DFT results

Crystal; Symmetry; System; Theory; Remark; Energy of substitution [eV]
GaAl5As4Sb2; P1; Zn substituting for Al (site 3 of 5), 1 in 10; LDA; doubtful: it includes the strain energy of another functional's geometry; 0.86
TaMoS2Se2; P-6m2, no. 187; In on the Mo site (In_Mo), 1 in 4; LDA; doubtful: it includes the strain energy of another functional's geometry; 4.46
LiFeP; P4/nmm; Sb substituting for P, 1 in 8; PET-OMat-S (machine-learned potential); -; 1.76
In2GaTe2Se; P3m1, no. 156; Zn on the Ga site (Zn_Ga), 1 in 4; MACE-MPA-0 (machine-learned potential); -; 0.11
niobium silicide (NbSi2); P3_112, no. 151; Hf on the Nb site (Hf_Nb), 1 in 9; PET-OMat-S (machine-learned potential); -; 0.32
ordered Sc0.75Al0.25N; I4/mmm, no. 139; Zr on the Sc site (Zr_Sc) (site 2 of 2), 1 in 12; PBE; -; 0.10
lead germanide (PbGe); F-43m, no. 216; As on the Ge site (As_Ge), 1 in 16; rev-vdW-DF2; -; -0.18
LiCl; R-3m; Zn substituting for Li, under +1% of biaxial strain in the (111) plane, 1 in 16; PBEsol; -; 3.91
1T-PtSe2; -; S on the Se site (S_Se), 1 in 18; optB88-vdW; doubtful: it includes the strain energy of another functional's geometry; -0.23
titanium tungsten silicide (Ti3WSi8); Pm, no. 6; Sn on the Si site (Sn_Si) (next to 4 Si and 4 Ti), 1 in 32; PBE; -; 1.45
PtPd2 intermetallic; P-3m1, no. 164; Ru on the Pd site (Ru_Pd) (next to 12 Pd), 1 in 16; LDA; doubtful: it includes the strain energy of another functional's geometry; 0.55
indium nitride (InN); -; S on the N site (S_N), 1 in 18; SevenNet-0 (machine-learned potential); -; -0.45
ordered Cd0.5Zn0.5S0.5Se0.5; R3m, no. 160; Al on the Zn site (Al_Zn) (next to 4 S), 1 in 8; SevenNet-l3i5+D3(BJ) (machine-learned potential); -; -0.41
lanthanum aluminum silicide (LaAlSi); I4_1md, no. 109; Ge on the Si site (Ge_Si), 1 in 10; MACE-MPA-0 (machine-learned potential); -; -0.11
argutite (GeO2); -; Cl on the O site (Cl_O), 1 in 16; PBEsol; -; 4.95
YTaC2; R-3m; Zr substituting for Ta, 1 in 7; PET-OMAD-S (machine-learned potential); -; 0.20